Calculated properties

| Crystal | Space group | System | Functional | Mode-averaged phonon linewidth normalized by frequency at 300 K with the r2SCAN meta-GGA [%] |
|---|---|---|---|---|
| cubic Cs4B6Sb11 | F23, No. 196 | temperature: 300 | Boltzmann equation in r2SCAN | 3.4 |